- triclinic Br$_{6}$TaTe$_{2}$ (P-1): r2SCAN+rVV10 hole mass (at 21° from [110]) 1.6 m_e, hole mass (at 14° from the normal to the ab plane) 2.3 m_e, hole mass (at 22° from [1−10]) 5.4 m_e
- rhombohedral AgCl$_{6}$LaLi$_{2}$ (R3): r2SCAN hole mass (in the ab plane) 7.2 m_e, hole mass (along c) 3.6 m_e
- triclinic AgCa$_{2}$F$_{8}$Hg (P-1): r2SCAN hole mass (at 14° from [10−1]) 12 m_e, hole mass (at 23° from [101]) 24 m_e
- rhombohedral CdGa$_{4}$P$_{4}$S (R3m): r2SCAN hole mass (in the ab plane) 0.41 m_e, hole mass (along c) 4.3 m_e
- rhombohedral AgSTeY (R-3m): r2SCAN+rVV10 hole mass (in the ab plane) 0.73 m_e, hole mass (along c) 4.4 m_e
- triclinic Cl$_{6}$HOs (P-1): r2SCAN+rVV10 hole mass (at 9° from [10−1]) 1.5 m_e, hole mass (at 16° from the normal to the ac plane) 4.3 m_e, hole mass (at 15° from [101]) 20 m_e
- monoclinic Cl$_{6}$CuOsTl (C2): r2SCAN+rVV10 hole mass (at 19° from [101]) 2.5 m_e, hole mass (at 14° from [10−1]) 2.9 m_e, hole mass (along b) 7.0 m_e
- monoclinic K$_{3}$PrTb$_{2}$Te$_{6}$ (C2/m): r2SCAN+rVV10 hole mass (along b) 0.39 m_e, hole mass (along a) 0.39 m_e, hole mass (normal to the ab plane) 2.1 m_e
- monoclinic C$_{12}$H$_{14}$Br$_{2}$N$_{2}$Zn (C2/c): r2SCAN+rVV10 hole mass (along b) 1.8 m_e, hole mass (at 3° from the normal to the bc plane) 9.6 m_e
- PbMg3Br8 (R-3m): r2SCAN+rVV10 hole mass (in the ab plane) 1.0 m_e, hole mass (along c) 4.9 m_e
- monoclinic Ca$_{4}$N$_{4}$Np (C2/m): r2SCAN hole mass (along b) 2.0 m_e, hole mass (at 13° from the normal to the bc plane) 2.8 m_e, hole mass (at 13° from c) 14 m_e
- orthorhombic BeCsSe$_{3}$Y (Cmcm): r2SCAN+rVV10 hole mass (along a) 0.26 m_e, hole mass (along c) 2.9 m_e, hole mass (along b) 5.2 m_e
- orthorhombic Ca$_{2}$Se$_{4}$Sn (Pnma): r2SCAN+rVV10 hole mass (along a) 0.85 m_e, hole mass (along b) 0.94 m_e, hole mass (along c) 2.0 m_e
- monoclinic Na$_{2}$NiO$_{6}$Pu (P2$_{1}$/c): r2SCAN+U hole mass (normal to the bc plane) 1.6 m_e, hole mass (along b) 1.9 m_e, hole mass (along c) 2.4 m_e
- GeSbTe3 (R-3): r2SCAN+rVV10 hole mass (in the ab plane) 0.49 m_e, hole mass (along c) 0.39 m_e
- monoclinic ordered Rb$_{2}$Sn$_{0.5}$Si$_{0.5}$S$_{3}$ (Cm): r2SCAN+rVV10 hole mass (along b) 7.0 m_e, hole mass (at 16° from the normal to the bc plane) 12 m_e, hole mass (at 16° from c) 14 m_e